[HSE06 + spin-orbit coupling] Ag₂HgGeTe₃S (Cm): Seebeck coefficient at zero doping and T = 300 K = -357 μV/K, Seebeck coefficient at zero doping and T = 600 K = -269 μV/K, Seebeck coefficient at zero doping and T = 900 K = -219 μV/K